Simulation summary

| Crystal | Space group | Theory | Minimum La–Cu interatomic distance [Å] | Minimum La–Zn interatomic distance [Å] |
|---|---|---|---|---|
| La6CuZn5 | Immm | DFT (r2SCAN) | 3.18 | 3.19 |